Computed values

| crystal | space group | theory | remark | net magnetic moment [μB per formula unit] |
|---|---|---|---|---|
| La₂LuCl₉ | No. 150 | hybrid DFT (HSE06) | - | 0.00 |
| terbium iron garnet (Tb₃Fe₅O₁₂) | - | vdW-DF3-opt2 | 4f moments left out | 5.0 |
| YTa2Nb2N5 | R-3m | DFT-PBE | - | 0.00 |
| Sc3Mg3Co | Fd-3m | DFT (r2SCAN) | - | 0.59 |
| 4H-BaRhO3 | P63/mmc | DFT-PBEsol | the magnetic order is undecided | 0.56 |
| Al₅N₄ | No. 186 | DFT (r2SCAN) | - | 0.00 |
| CuGa₂S₄ | No. 111 | DFT (r2SCAN) | - | 0.00 |
| ScGe₂ | No. 63 | DFT (r2SCAN) | - | 0.00 |